DFT results

Calculations on a random alloy of Bi0.5Sb1.5MgO6 in P42/mnm with r2SCAN yield a mixing enthalpy ΔH_mix of 5.8 meV atom⁻¹, a ΔH_mix/[x(1 − x)] of 0.139 eV per shared site, a crystal density of 6.49 g cm⁻³ and a volume in excess of the Vegard's law prediction of 0.0 %.